- Ba3SrN2Br2 (Pm): LDA (remark: doubtful) hole mass (harmonic mean over directions) 1.541 m_e
- Mg2Cd2SSeTe2 (Pmm2): GGA-PBEsol hole mass (harmonic mean over directions) 0.294 m_e
- MgZn2S3 (I-4m2): GGA-PBEsol hole mass (harmonic mean over directions) 0.453 m_e
- YGaN2 (P-4m2), (001) in-plane biaxial strain of -1%: GGA-PBE hole mass (harmonic mean over directions) 1.429 m_e, energy relative to the unstrained cell 1.338 meV/atom, mean in-plane stress, positive in tension -1.361 GPa
- Y2GaN3 (I4/mmm): LDA (VWN) hole mass (harmonic mean over directions) 0.358 m_e
- B6P (R-3m), +1.2% biaxial strain in the (0001) plane: r²SCAN (remark: doubtful) hole mass (harmonic mean over directions) 0.560 m_e
- CaCN2 (calcium cyanamide) (R-3m), under an applied pressure of 4 GPa: GGA-PBEsol hole mass (harmonic mean over directions) 0.780 m_e, elastic constant C11 118.8 GPa, elastic constant C12 53.96 GPa, elastic constant C13 76.03 GPa, elastic constant C33 247.3 GPa
- Cd2SSe (P-4m2), uniaxial strain ∥ [001]: +1%: AM05 hole mass (harmonic mean over directions) 0.205 m_e, energy relative to the unstrained cell 0.110 meV/atom, uniaxial stress, positive in tension 0.247 GPa
- vacancy-ordered double perovskite Rb2SnCl6 (Fm-3m): GGA-PBE (remark: doubtful) hole mass (harmonic mean over directions) 1.554 m_e
- YAlN2 (P3m1), +3% biaxial strain in the (0001) plane: LDA (remark: doubtful) hole mass (harmonic mean over directions) 1.740 m_e
- GaAl2N3 (I4/mmm): GGA-PBE hole mass (harmonic mean over directions) 0.754 m_e
- ScGaAlN3 (I4mm), -1% biaxial strain in the (001) plane: GGA-PBE hole mass (harmonic mean over directions) 0.317 m_e